Simulation summary

Q: What does r2SCAN+rVV10 give for Sn2ZnBaF8 (space group P-1, #2)?
A: The monolayer ionization energy is 6.64 eV, the monolayer electron affinity is 1.62 eV, the geometric thickness of one layer (without vdW radii) is 4.86 Å, the interlayer spacing in the crystal is 6.03 Å and the closest interlayer contact distance is 2.55 Å.